Calculated properties

MnIn2TeO8 (space group Cmmm, orthorhombic) | r2SCAN+U | computed minimum direct band gap: 1.40 eV | computed Eg^SOC: 1.32 eV
Ta3SiN (space group Cmcm) | r²SCAN | ρ × λ (worst axis): 36.3 ×10⁻¹⁶ Ω m²
post-perovskite MgGeO3, +1% biaxial strain parallel to (010) | SCAN | strain energy Es: 2.392 meV per atom | average in-plane normal stress (+ tensile, − compressive): 4.749 GPa
KNa2CuF6 (space group P21/c) | r2SCAN shifted to the HSE06 gap | zero-frequency electronic refractive index: 1.49 | high-frequency dielectric constant ε∞: 2.23 | index of refraction n for 589 nm light: 1.52 | Δn(λ → ∞): 0.007 | Δn at 589 nm: 0.011 | reciprocal dispersive power: 22
Ba4Bi2O (space group I4/mmm, tetragonal) | HSE06 with spin–orbit coupling | intrinsic Seebeck coefficient at 300 K: 77 uV/K | intrinsic Seebeck coefficient at 600 K: 36 uV/K | intrinsic Seebeck coefficient at 900 K: 12 uV/K
AcNiRuO6 (space group P312, trigonal) | r2SCAN+U | shear modulus G: 51.9 GPa | E-modulus: 139 GPa | Poisson's ratio σ: 0.34 | crystal density: 6.76 g/cm^3 | hydrostatic bulk modulus: 148 GPa | elastic anisotropy (universal index): 1.1
C30H26Cu3N4O10 (space group P-1) | r2SCAN+rVV10 | electron effective mass along a direction 2° from [101]: 12 m_0
W4S7Te (space group P3m1, trigonal) | r2SCAN+D3(BJ) | lowest optical phonon frequency at Γ (imaginary shown as negative): 16.92 cm^-1
HgC12N6H8Br2 (space group P-1) | r2SCAN+rVV10 | number of electrons in occupied 1s states per H atom: 0.7 | H 1s-band center vs. VBM (occupied states): -6.11 eV | number of electrons in occupied 4p states per Br atom: 5.6 | Br 4p-band center vs. VBM (occupied states): -1.32 eV
MnIn2GaO6 (space group P1) | HSE06 | highest Mn on-site moment magnitude within atom-centered spheres: 3.34 μB
Sc3CH3F8 (space group Cm) | HSE06 | computed band-gap energy: 4.72 eV
AgGaTe2 (space group P-4m2, tetragonal) | r2SCAN with spin–orbit coupling (remark: The undoped crystal's own electrons and holes change the coefficient by 10 μV/K or more up to 10¹⁹ per cm³ at 300 K, up to 10¹⁹ at 600 K and up to 10²⁰ at 900 K, and the second set's often at heavier doping and lower temperature too. Those values, of which some even have their sign reversed, hang on the gap, and on giving electrons and holes the same relaxation time. r2SCAN usually makes a gap too narrow. HSE06 gives these bands a gap of 0.31 eV) | conductivity-to-relaxation-time ratio (undoped, a direction, 300 K): 0.43 ×10¹⁸ per Ω m s | conductivity-to-relaxation-time ratio (undoped, a direction, 600 K): 1.7 ×10¹⁸ per Ω m s | conductivity-to-relaxation-time ratio (undoped, a direction, 900 K): 4.2 ×10¹⁸ per Ω m s | undoped electrical conductivity over relaxation time along the c axis at 300 K: 0.24 ×10¹⁸ per Ω m s | undoped electrical conductivity over relaxation time along the c axis at 600 K: 1.2 ×10¹⁸ per Ω m s | undoped electrical conductivity over relaxation time along the c axis at 900 K: 3.1 ×10¹⁸ per Ω m s
Rb2MnSnI6 (space group R-3) | r2SCAN+U+rVV10 shifted to the HSE06 gap | computed E_onset − Eg: 0.25 eV | threshold energy for direct absorption of 10 per micrometer: 2.90 eV | α at 589 nm (direct transitions only): 0.00 per μm | theoretical maximum power conversion efficiency of a 0.5 μm thick solar cell from direct absorption: 8.9 %
CuAsTe (space group C2/m, monoclinic) | r²SCAN | abs(CQ) for As: 77.9 MHz | highest As NQR frequency: 39.1 MHz | EFG Vzz (Te): 52.2 ×10²¹ V/m² | EFG asymmetry parameter η at the Te site: 0.07
hexagonal WN(10-12) on top of tetragonal CuBS2(110) | r2SCAN+rVV10 with HSE06 band edges (remark: this method failed a lab check: a barrier's change between two metals on one substrate) | Schottky barrier Φn: 1.24 eV | Schottky barrier Φp: 1.50 eV
Fe2NiPt3 (space group Cmmm, orthorhombic) | r2SCAN with spin–orbit coupling | MAE per unit volume: 1.25 MJ/m³ | magnetocrystalline anisotropy energy: 0.21 meV per magnetic atom | anisotropy field: 2.5 T | magnetic hardness parameter: 1.00 | upper bound on (BH)_max: 310 kJ/m³ | magnetization due to electron spin: 1.25 T
IrRhSi2 (space group P21/m), +1% biaxial strain in the (010) plane, other dimensions held | SCAN (remark: doubtful: the average over energy may be far from the value at the Fermi level itself, and can even change the other way) | density of electronic states g(E) within roughly 0.2 eV on either side of the Fermi level: 0.320 states/eV per atom
In3Ga2As5 (space group P4/mmm, tetragonal) | SCAN+rVV10 (remark: doubtful) | density of electronic states g(E) within roughly 0.2 eV on either side of the Fermi level: 0.347 states/eV per atom
C3IN (space group P2_1/m, monoclinic) | r2SCAN+D3(BJ) | lowest optical phonon frequency at Γ (imaginary shown as negative): 32.09 cm^-1
LaNi2B2C (space group I4/mmm, tetragonal) | r2SCAN+rVV10 | density of electronic states g(E) within roughly 0.2 eV on either side of the Fermi level: 0.359 states/eV per atom
Co2PdPt8 (space group C2/m, monoclinic) | r²SCAN | magnetization: 0.48 T | spin polarization of the density of states at the Fermi level: -24 %
CaRuO4 (space group I4_1/amd, tetragonal), -3% biaxial strain in (001), no Poisson relaxation | PBEsol | direction-averaged hole mass mh (harmonic mean): 2.639 m_0 | maximum local spin moment: 0.970 μB | strain energy Es: 16.67 meV per atom | average in-plane normal stress (+ tensile, − compressive): -6.218 GPa
BiInS3 (space group Pnma, orthorhombic), temperature: 600, bands: hse06, carriers: electrons, doping: 19 | AMSET without the carriers' screening of phonons (r2SCAN's bands fitted to HSE06's, with spin-orbit coupling) | n-type Seebeck coefficient S (10¹⁹ cm⁻³, 600 K, AMSET): -313 uV/K | (S²σ)_max (n-type, T = 600 K, AMSET): 2.7 μW/(cm K²) | AMSET power factor at 600 K and optimal electron doping along the most favourable axis: 5.2 μW/(cm K²) | AMSET n-type PF_best/PF_worst at 600 K and the optimal doping for the best axis: 5.5 | peak n-type ZT at 600 K with an assumed lattice thermal conductivity: 0.15
C18H20O4 (space group P-1, triclinic) | r2SCAN+rVV10 | heat of formation: -0.19 eV/atom
ScNbSi2 (space group P2/c) | r²SCAN | heat of formation: -0.74 eV/atom
(110)-oriented NbPt2 surface (space group Immm, orthorhombic), 6.8 Å slab | HSE06 | computed band-gap energy: 0.00 eV
BiSbS3 (space group Pmn21), on the lattice of BiSbSe3 | SevenNet-0+D3(BJ) (machine-learned potential) | lowest optical phonon frequency at Γ (imaginary shown as negative): -44.82 cm^-1
K3PuCl6 (space group R-3) | r2SCAN+U | Pu spin moment magnitude (with SOC): 4.56 μB | net spin magnetisation including spin-orbit coupling: 4.85 μB per formula unit
Ti6TaZn5 (space group Immm, orthorhombic) | r²SCAN | electronic density of states at the Fermi level N(EF): 0.73 per eV per atom
Sr2Cu2O5 (space group Pbam, orthorhombic), neutral O vacancy (VO), 4h position, fractional coordinates 0.01, 0.73, 0.5, under oxygen-rich conditions | r²SCAN | E_f (unrelaxed): 1.36 eV
V5S4 (space group I4/m, tetragonal) | r²SCAN | average interband ε₂ between 800 and 2500 nm: 26
CaCoGa5 (space group P4/mmm, tetragonal) | r²SCAN | orbital-resolved DOS at EF for Ca 3d (eV⁻¹ per Ca atom): 0.32 | orbital-resolved DOS at EF for Co 3d (eV⁻¹ per Co atom): 0.72 | orbital-resolved DOS at EF for Ga 4s (eV⁻¹ per Ga atom): 0.047 | orbital-resolved DOS at EF for Ga 4p (eV⁻¹ per Ga atom): 0.23